Calculated properties

With DFT-r2SCAN, we obtain for BaSrMgB₂O₆ (Cm) (remark: without LO-TO splitting) an ω_max(Γ) of 1247 cm^-1.